Simulation summary

Task: estimate the DFT-PBE result for InAl2NAs2 (I-4m2).
Answer: lowest optical phonon frequency at Γ (imaginary shown as negative) 57.47 cm-1